DFT results

KLuFeCl6 (P312, #149); HSE (remark: doubtful: the run may have ended in a false, metastable or unconverged electronic or spin state); calculated bandgap 1.21 eV
BaPbTi2O6 (Pmm2, #25); MACE-MPA-0 (machine-learned potential); atomic volume 13.9 A^3/atom
P-6m2 TaN(11-20) on P63/mmc Ti3Al(0001); r2SCAN+rVV10; interfacial work of separation 4.83 J/m2; minimum distance across the interface d_min 2.21 Å; work function of the film minus that of the substrate 0.28 eV
sodalite (Na4Al3Si3O12Cl), for T = 600 K; r²SCAN; lattice thermal conductivity 2.7 W/(m K); isotopically pure lattice thermal conductivity 2.7 W/(m K); lattice thermal conductivity at a grain size of 100 nm 2.1 W/(m K); lattice thermal diffusivity 1.1 mm²/s; volumetric heat capacity at constant volume 2.41 MJ/(m³ K); specific-heat-weighted anharmonic phonon linewidth in percent of frequency 5.2
C18H16CoN14O2 (P-1, #2); r2SCAN+rVV10 shifted to the HSE06 gap; refractive index in the long-wavelength limit 1.73; electronic dielectric constant 3.00; index of refraction at 589 nm 1.76; Δn (long-wavelength limit) 0.324; Δn(589 nm) 0.344; Abbe's number 39
beta-Ga2O3 (C2/m), interstitial Na, in the growth that favours it most; r2SCAN with HSE06 band edges; formation energy in the +1 charge state with the Fermi level at the valence band maximum -0.52 eV; formation energy in the 0 charge state with the Fermi level at the valence band maximum 3.63 eV
gadolinium oxychloride (P4/nmm, #129), uniaxially strained by -3% along [001]; GAM; maximum site-projected spin moment 6.742 Bohr magnetons; E_strain 2.557 meV/atom; applied uniaxial stress (σ > 0 for tension) -1.308 GPa
β-sodium gallate, for T = 600 K; r²SCAN; third- to second-order force ratio F_3/F_2 in percent at classical thermal displacements 27; four-phonon share of heat-carrying phonon scattering in per cent 14; percentage of κ_lat carried by phonon coherences 14
KSr2InBr6 (R3); r2SCAN + SOC; SOC-corrected r2SCAN band gap 3.77 eV
Ca2CrN3 (P-1, #2), for T = 300 K; r²SCAN; κ_L,a 4.2 W/(m K); phonon thermal conductivity along b 6.1 W/(m K); lattice thermal conductivity κ_l in the c direction 6.5 W/(m K)
NbNiCu (I4mm); HSE; frequency of the lowest Γ-point optical mode (negative values denote imaginary frequencies) 153.6 cm⁻¹
Hf2NbV5S12 (P1, #1), +2.4% (001) biaxial strain; MACE-MPA-0 (machine-learned potential); frequency of the lowest Γ-point optical mode (negative values denote imaginary frequencies) 50.70 cm⁻¹
Li2Sr3 (P42/mnm); r²SCAN; N(E_F) 0.75 per eV per atom
SrTi4(AsO4)6 (R-3, #148); r²SCAN; constant-volume specific heat (Cv, 298 K) 0.562 J g⁻¹ K⁻¹
P42/nmc ZrO2(100) on Fm-3m LiBr(100); r2SCAN+rVV10; interfacial work of separation 0.663 J/m2; minimum distance across the interface d_min 1.90 Å; interface dipole barrier -0.626 eV
CaIrZn3 (P4/nmm, #129); r²SCAN; N(E_F) 0.42 per eV per atom